When VMnNP [Cc] is calculated with LDA, the cell volume V (32 atoms) is 337.4 Å³.
We ran r2SCAN on In₂AuMg₃ [P4/mmm] and found that its unit-cell volume (6 atoms) is 125.6 Å³.